Crystal	Space group	Case	Functional	Remark	Net magnetic moment [μB per atom]	measured
L12 MnPt$_3$	Pm-3m, No. 221	-	DFT (r2SCAN)	-	1.14	saturation moment per atom 1.03 μB (Cu3Au type, 77 K)
InSe (indium(II) selenide)	I4$_1$/a, No. 88	-	r2SCAN+rVV10	-	0.00	-
CuPdO2	Pmmm	-	DFT (r2SCAN)	-	0.00	-
Co$_2$PtPdNi$_4$	Pmm2, No. 25	-	DFT (r2SCAN)	-	0.98	-
ScTi$_5$W$_2$Zn$_4$	I4/mmm, No. 139	-	DFT (LDA)	-	0.03	-
cubic perovskite thallium manganese trichloride	Pm-3m, No. 221	-	r2SCAN0	in its own antiferromagnetic order	0.00	-
CuP$_3$	Im-3, No. 204	-	DFT (r2SCAN)	-	0.00	-
ScRuN	P4$_2$/mmc, No. 131	-	DFT (r2SCAN)	-	0.00	-
LaNiO3	Pnma	-	DFT (r2SCAN)	-	0.20	-
MgCrH6	R-3	-	hybrid DFT (HSE06)	-	0.30	-
CoMnO2	R-3m	-	r2SCAN+U	-	0.00	-
WV$_2$S$_4$Se$_2$	P-6m2, No. 187	-	rev-vdW-DF2	-	0.16	-
SrCr$_6$Ge$_6$	Amm2, No. 38	-	DFT (r2SCAN)	-	0.00	-
Mg$_{30}$CrTiO$_{32}$	P4/mmm, No. 123	-	r2SCAN+U	-	0.03	-
Ca$_2$VWO$_6$	P2$_1$/c, No. 14	-	DFT (r2SCAN)	-	0.00	-
Mn$_6$Co$_5$Ge	Cmmm, No. 65	-	DFT (r2SCAN)	-	2.21	-
WMnIr6	P-6m2	-	DFT (r2SCAN)	-	0.00	-
Ba2NbO4	I4/mmm	-	DFT-PBEsol	-	0.00	-
Mn$_2$Ga$_2$Se$_5$	-	sheet, bilayer, parallel stacking, Se over Ga	BEEF-vdW	-	1.08	-
chalcopyrite silver aluminum diselenide	-	-	r2SCAN+rVV10	-	0.00	-
Zr$_4$Co$_2$N	Fd-3m, No. 227	-	DFT (r2SCAN)	-	0.00	-
Rb$_2$Cu$_2$Mo$_3$O$_{12}$	C2/c, No. 15	-	r2SCAN+U	-	0.00	-
CrLi2O4Rb	I-42m, no. 121	(001)-layered antiferromagnetic order	DFT (r2SCAN)	-	0.00	-
AuBi$_2$	P-3m1, No. 164	-	r2SCAN+rVV10	-	0.00	-